tetragonal Ba8Bi4O3 [I4/mmm]; r2SCAN+rVV10; plasma frequency 1.88 eV; rms Fermi velocity 2.77 ×10⁵ m/s; resistivity times mean free path 42.4 ×10⁻¹⁶ Ω m²; lowest plasma frequency 0.73 eV; highest plasma frequency 2.25 eV; resistivity times mean free path along best axis 30.0 ×10⁻¹⁶ Ω m²
tetragonal Cl3NbO [P-421m]; r2SCAN+rVV10; field gradient Vzz (Nb) -18.8 ×10²¹ V/m²; field gradient's asymmetry (Nb) 0.23; quadrupole coupling size (Nb) 145 MHz; highest NQR line (Nb) 24.1 MHz; field gradient Vzz (O) -1.55 ×10²¹ V/m²; field gradient's asymmetry (O) 0.52
La5Si3 on Si(111), with segregated B; r2SCAN meta-GGA; interface energy 0.08 J/m²
triclinic MnAu2(CN)8·8H2O [P-1]; r2SCAN+rVV10; other spins edge below the valence band top 2.68 eV; other spins edge above the conduction band bottom 0.00 eV